First-principles data

When YPd6Hg5 (Cmmm) is calculated with r2SCAN, the total magnetic moment is 0.00 μB per formula unit.